[r2SCAN+rVV10 shifted to the HSE06 gap] NH4OCN (space group P4/nmm): energy at which direct absorption first reaches 1 per micrometre = 6.99 eV, theoretical absorption edge offset above Eg = 0.73 eV, energy at which direct absorption first reaches 10 per micrometre = 7.91 eV, coefficient of direct absorption for 589 nm light = 0.00 per μm, limiting efficiency of a 0.5-micrometre-thick solar cell based on the direct absorption spectrum = 0.0 %
[r2SCAN with HSE06 band edges] HfN contact to c-BN(110) (remark: this method failed its lab check): n-type Schottky barrier = 4.23 eV, p-type Schottky barrier = 1.56 eV